Simulation summary

Q: What does derived from AMSET without the carriers' screening of phonons (r2SCAN's bands fitted to HSE06's, with spin-orbit coupling), and from the phonons' Boltzmann equation (r2SCAN+rVV10) give for CdSbS2Br (C2/m)?
A: The dimensionless figure of merit at 600 K, optimized over hole concentration, with the phonon thermal conductivity scaled from 300 K is 0.358.

Task: estimate the derived from AMSET without the carriers' screening of phonons (r2SCAN's bands fitted to HSE06's, with spin-orbit coupling), and from the phonons' Boltzmann equation (r2SCAN) result for chalcopyrite AgGaSe2 (I-42d).
Answer: dimensionless figure of merit at 600 K, optimized over hole concentration, with the phonon thermal conductivity scaled from 300 K 0.75